Simulation summary

According to DFT (r2SCAN), the (110) facet of Y2NiZn in Fm-3m, #225 (7.3 Å film) has a workfunction of 3.35 eV. At the DFT (LDA) level, the (110) facet of TaCoNiAl in F-43m, #216 (8.3 Å film) shows a workfunction of 4.68 eV.